First-principles data

r2SCAN predicts that YGaCO [P63mc] has a unit cell volume of 109.3 Å³ and a number of formula units Z of 2. MACE-MPA-0 (machine-learned potential) gives Au2SbTe [P-6m2, hexagonal] a unit cell volume (4 atoms) of 100.0 Å³. r2SCAN+U predicts that V2SiO4 [Fd-3m, cubic] has a unit cell volume (56 atoms) of 559.4 Å³. PBE gives B2 CaHg a unit cell volume of 54.90 Å³, a number of formula units Z of 1 and a volume per atom of 27.45 Å³. HISS gives LaTiAu2Ga [I-4m2, tetragonal] a unit cell volume (10 atoms) of 213.0 Å³. LDA gives SnPt4S3Se7 [P3m1, trigonal] (remark: doubtful: it relaxed to a cell whose proportions differ from the given one's by over 8%) a unit cell volume of 297.9 Å³, a number of atoms in the cell of 15 and a volume per atom of 19.86 Å³. r2SCAN predicts that LiNdTiO4 [P4/nmm, tetragonal] has a unit cell volume of 167.4 Å³ and a number of formula units Z of 2. r2SCAN+rVV10 predicts that La2CoSi [R3m, rhombohedral] has a unit cell volume (hexagonal axes, Z = 3) of 328.5 Å³. vdW-DF3-opt1 predicts that VIr2Ni2 [C2/m, monoclinic] has a unit cell volume (Z = 2) of 124.5 Å³. r2SCAN+rVV10 gives BaYCuTe2Se [Cmcm, orthorhombic] a unit cell volume (24 atoms) of 688.3 Å³. vdW-DF2 predicts that TaGaOCl4 [C2, monoclinic] has a unit cell volume (14 atoms) of 349.2 Å³. OFR2 gives δ-gallia a unit cell volume of 799.2 Å³ and a number of atoms in the cell of 80. r2SCAN+rVV10 predicts that RhAu4 [I4/m, tetragonal] has a unit cell volume (Z = 2) of 164.7 Å³ and a volume per atom of 16.47 Å³. HSE06 predicts that Cs16Li16Co7BO32 [P1, triclinic] has a unit cell volume (Z = 1) of 1192 Å³. MACE-MPA-0 (machine-learned potential) predicts that Co3Pt2Cu3 [P4mm, tetragonal] has a unit cell volume (Z = 1) of 101.7 Å³. r2SCAN predicts that Cu15Al4 [P4/mmm, tetragonal] has a unit cell volume of 233.8 Å³ and a number of atoms in the cell of 19. PET-OMat-S+D3(BJ) (machine-learned potential) predicts that wurtzite indium mononitride [P6_3mc, hexagonal] has a unit cell volume (4 atoms) of 63.00 Å³. r2SCAN predicts that Heusler Pd2MnSb [Fm-3m] has a unit cell volume (16 atoms) of 267.0 Å³. PBEsol predicts that Na4PdAu3Pb4 [C222, orthorhombic] has a unit cell volume (Z = 2) of 561.1 Å³. HSE06 predicts that Y3NbRu4 [P4/mmm, tetragonal] has a unit cell volume (Z = 1) of 146.6 Å³ and a volume per atom of 18.32 Å³. SCAN+rVV10 gives Zr3Ru [Immm] a unit cell volume of 158.6 Å³, a number of formula units Z of 2 and a volume per atom of 19.83 Å³. r2SCAN+D3(BJ) gives strontium trisulfide (SrS3) [P-42_1m, tetragonal] a unit cell volume of 176.1 Å³ and a number of formula units Z of 2. r2SCAN predicts that TiTa6Fe6 [R-3m, rhombohedral] has a unit cell volume (hexagonal axes) of 567.8 Å³ and a number of atoms in the cell of 39. MACE-MPA-0 (machine-learned potential) predicts that V2FePd5 [P-4m2] has a unit cell volume (8 atoms) of 115.3 Å³.